First-principles data

At the DFT (r2SCAN) level, the Ca-Rh-Zn compound CaRhZn (Pnma) shows a field gradient Vzz (Ca) of -0.92 ×10²¹ V/m², a field gradient's asymmetry (Ca) of 0.92, a quadrupole coupling size (Ca) of 0.904 MHz, a highest NQR line (Ca) of 0.176 MHz, a field gradient Vzz (Rh) of 3.51 ×10²¹ V/m² and a field gradient's asymmetry (Rh) of 0.69.
According to DFT (r2SCAN), the Mg-Ni-Rh compound Mg6Ni5Rh (Cmmm) has a field gradient Vzz (Rh) of 0.60 ×10²¹ V/m² and a field gradient's asymmetry (Rh) of 0.07.